We ran RPA on RPBE's orbitals, for r2SCAN's lowest face on intermetallic ScMo2Al4 in I4/mmm and found that its RPA surface energy is 1.97 J/m².